DFT results

We ran r2SCAN+rVV10 on indium sesquitelluride (In2Te3) [Imm2] and found that its unit cell volume is 360.3 Å³ and its number of atoms in the cell is 10. We ran r2SCAN meta-GGA on Cu6AsSe2 [C2/c] and found that its conventional cell volume is 576.4 Å³ and its number of formula units Z is 4. We ran PET-OMat-S (machine-learned potential) on Ge3C [P-3m1] and found that its conventional cell volume (8 atoms) is 143.9 Å³. We ran GGA-PBEsol on AlSr3O [Pm-3m] and found that its cell volume is 133.4 Å³ and its number of formula units Z is 1. When GeSe2S [P21/c] is calculated with r2SCAN meta-GGA, the conventional cell volume (16 atoms) is 440.5 Å³. We ran GGA-PBEsol on In2Ca [P63/mmc] and found that its unit cell volume is 155.8 Å³, its number of formula units Z is 2 and its volume per atom is 25.96 Å³. We ran r2SCAN+D3(BJ) on RhTiGe [P63/mmc] and found that its volume of the unit cell (Z = 2) is 86.23 Å³ and its volume per atom is 14.37 Å³. We ran TM on NiNb [Pmma] and found that its unit cell volume (4 atoms) is 55.69 Å³. When 6R-tantalum(IV) selenide [R3m] is calculated with r2SCAN+rVV10, the unit-cell volume (hexagonal axes, Z = 6) is 396.2 Å³. We ran MACE-MPA-0 (machine-learned potential) on Mn2PdAuSb2 [P-4m2] and found that its unit cell volume (Z = 1) is 127.4 Å³ and its volume per atom is 21.24 Å³. When Ge3Te4 [R-3m] is calculated with r2SCAN meta-GGA, the unit cell volume (hexagonal axes, Z = 3) is 589.5 Å³ and the volume per atom is 28.07 Å³. We ran r2SCAN meta-GGA on HfRb2IBr5 [I4mm] and found that its conventional cell volume is 654.3 Å³ and its number of atoms in the cell is 18. We ran r2SCAN0 on EuAuSb [P63/mmc] and found that its unit cell volume is 164.2 Å³ and its number of formula units Z is 2. We ran SevenNet-0+D3(BJ) (machine-learned potential) on RbCs3Se2 [P-4m2] and found that its unit cell volume is 286.8 Å³ and its number of formula units Z is 1. When ZnMnO2 [Cm] is calculated with GGA-PBEsol, the conventional cell volume is 97.09 Å³ and the number of formula units Z is 2. When Mg3Si4H4Br6 [P-3m1] is calculated with r2SCAN meta-GGA, the conventional cell volume (Z = 1) is 394.1 Å³ and the volume per atom is 23.18 Å³.